DFT results

With r2SCAN, we obtain for monoclinic Y₅Fe₂ (No. 15) a conventional cell volume of 748.7 Å³, a number of formula units Z of 4 and a volume per atom of 26.74 Å³.
With r2SCAN, we obtain for trigonal Sc₂Au₄ZnAl (No. 164) a conventional cell volume of 145.8 Å³ and a number of formula units Z of 1.
With PET-OMat-S (machine-learned potential), we obtain for tetragonal NiCo₄Ga₃ (No. 123) a conventional cell volume of 93.84 Å³ and a number of atoms in the cell of 8.
With rev-vdW-DF2, we obtain for tetragonal ZnSn₃ (No. 139) a conventional cell volume of 199.0 Å³, a number of atoms in the cell of 8 and a volume per atom of 24.87 Å³.
With r2SCAN+rVV10, we obtain for tetragonal RaGa₂Po₄ (No. 97) a conventional cell volume (Z = 2) of 541.1 Å³.
Calculations on triclinic NaPb₂AlF₈ (No. 2) with r2SCAN yield a conventional cell volume (Z = 1) of 184.9 Å³.
Calculations on monoclinic InBr₂ (No. 12) with rVV10 yield a conventional cell volume of 432.9 Å³ and a number of formula units Z of 4.
Calculations on hexagonal AgHgGa₂O₄ (No. 187) with SevenNet-l3i5 (machine-learned potential) yield a conventional cell volume of 105.0 Å³ and a number of atoms in the cell of 8.
With r2SCAN+rVV10, we obtain for Rb2Pb2S3 (C2/c) a conventional cell volume (28 atoms) of 945.0 Å³.
With r2SCAN+rVV10, we obtain for monoclinic PTeS₃ (No. 11) a conventional cell volume of 236.0 Å³ and a number of formula units Z of 2.
With r2SCAN+D3(BJ), we obtain for trigonal SnPt₃S₈ (No. 164) a conventional cell volume of 235.2 Å³ and a number of atoms in the cell of 12.
Calculations on PtAu2Zn (P4mm) with r2SCAN yield a conventional cell volume of 63.62 Å³ and a number of formula units Z of 1.
Calculations on wolframite-type ScTaO₄ (No. 13) with MACE-MPA-0 (machine-learned potential) yield a conventional cell volume of 143.7 Å³, a number of atoms in the cell of 12 and a volume per atom of 11.97 Å³.
With PET-MAD-S 1.6 (machine-learned potential), we obtain for Sc6CoTe2 (P-62m) a conventional cell volume (Z = 1) of 194.2 Å³.
Calculations on cubic Ir₄N (No. 221) with MACE-MPA-0 (machine-learned potential) yield a conventional cell volume (Z = 1) of 63.82 Å³ and a volume per atom of 12.76 Å³.
Calculations on double perovskite Cs₂AgAsCl₆ (No. 225) with r2SCAN+rVV10 yield a conventional cell volume of 1107 Å³, a number of atoms in the cell of 40 and a volume per atom of 27.67 Å³.
With HISS, we obtain for tetragonal Ti₂RhPt (No. 123) a conventional cell volume (Z = 1) of 59.28 Å³.
Calculations on monoclinic HfTiGeSi₃ (No. 5) with PBEsol yield a conventional cell volume of 182.4 Å³, a number of formula units Z of 2 and a volume per atom of 15.20 Å³.
Calculations on tetragonal La₂ScPd₃Al₄ (No. 115) with r2SCAN yield a conventional cell volume (10 atoms) of 209.7 Å³.
With PBEsol, we obtain for tetragonal Al₂GeSe (No. 122) a conventional cell volume of 380.2 Å³, a number of formula units Z of 4 and a volume per atom of 23.76 Å³.
Calculations on monoclinic Cd₁₅ReO₈Te₈ (No. 5) with r2SCAN yield a conventional cell volume (Z = 2) of 1524 Å³.
Calculations on monoclinic ordered Cs₀.₅K₁.₅AgBi (No. 6) with PBEsol yield a conventional cell volume of 290.9 Å³ and a number of atoms in the cell of 8.
With LAK, we obtain for Pb3SnTi2O9 (P4mm) (remark: doubtful: it relaxed to a cell whose proportions differ from the given one's by over 8%) a conventional cell volume (15 atoms) of 211.6 Å³ and a volume per atom of 14.11 Å³.
Calculations on tetragonal ordered CaHf₀.₅Zr₀.₅O₃ (No. 123) with PBE yield a conventional cell volume (10 atoms) of 140.4 Å³.
Calculations on triclinic ordered PtSe₀.₇₅S₀.₂₅ (No. 2) with PBEsol yield a conventional cell volume (16 atoms) of 300.1 Å³.
Calculations on HfZrTi2N4 (Cccm) with MACE-MPA-0 (machine-learned potential) yield a conventional cell volume of 346.5 Å³ and a number of formula units Z of 4.
Calculations on monoclinic Pb₃(PO₄)₂ (No. 15) with HSE06 yield a conventional cell volume (52 atoms) of 819.0 Å³ and a volume per atom of 15.75 Å³.
Calculations on cubic Cs₂Se (No. 225) with rev-vdW-DF2 yield a conventional cell volume of 585.0 Å³, a number of formula units Z of 4 and a volume per atom of 48.75 Å³.
With r2SCAN+rVV10, we obtain for orthorhombic CaLaCuTe₂Se (No. 63) a conventional cell volume (24 atoms) of 667.9 Å³ and a volume per atom of 27.83 Å³.
With PBEsol, we obtain for triclinic ordered PtI₀.₇₅Br₁.₂₅ (No. 1) a conventional cell volume (12 atoms) of 353.1 Å³ and a volume per atom of 29.43 Å³.
Calculations on tetragonal KLi₂VO₄ (No. 121) with PBEsol yield a conventional cell volume (Z = 2) of 197.3 Å³.
Calculations on orthorhombic GaSbO₄ (No. 65) with r2SCAN yield a conventional cell volume of 129.2 Å³, a number of formula units Z of 2 and a volume per atom of 10.77 Å³.